Simulation summary

Formula  Symmetry  Case  Functional  Result
Hf2Si3  I-4m2, tetragonal  start: r²SCAN  G0W0 from r²SCAN  τe at 2 eV (G₀W₀) 15.7 fs; inelastic mean free path (IMFP) of 2 eV electrons from G₀W₀ 6.6 nm; τh at 2 eV (G₀W₀) 14.2 fs; inelastic mean free path (IMFP) of 2 eV holes from G₀W₀ 4.7 nm; inelastic mean free path (IMFP) of 5 eV electrons from G₀W₀ 1.1 nm
PdAuTe4  P-3m1, trigonal  start: r²SCAN  G0W0 from r²SCAN  τe at 2 eV (G₀W₀) 3.8 fs; inelastic mean free path (IMFP) of 2 eV electrons from G₀W₀ 2.2 nm; τh at 2 eV (G₀W₀) 7.5 fs; inelastic mean free path (IMFP) of 2 eV holes from G₀W₀ 5.0 nm; inelastic mean free path (IMFP) of 5 eV electrons from G₀W₀ 2.0 nm
Hf3TaN4  Pm-3m  -  G0W0 from r²SCAN  τe at 2 eV (G₀W₀) 5.7 fs; inelastic mean free path (IMFP) of 2 eV electrons from G₀W₀ 3.6 nm; inelastic mean free path (IMFP) of 5 eV electrons from G₀W₀ 1.2 nm; τh at 2 eV (G₀W₀) 5.3 fs; inelastic mean free path (IMFP) of 2 eV holes from G₀W₀ 5.3 nm